Computed values

GFN1-xTB (tight binding) gives WSe2 (tungsten diselenide) (P63mc, hexagonal) (remark: doubtful: it relaxed to a cell whose proportions differ from the given one's by over 8%) a volume of the unit cell of 226.0 Å³ and a number of formula units Z of 4.